First-principles data

r2SCAN run on Pd3Te4 (C2/m), interstitial O finished: binding energy Eb of one inserted O atom = 0.30 eV, relaxation volume of one O interstitial = 8.7 Å3, net cell magnetic moment change ΔM for one added O atom = 0.00 Bohr magnetons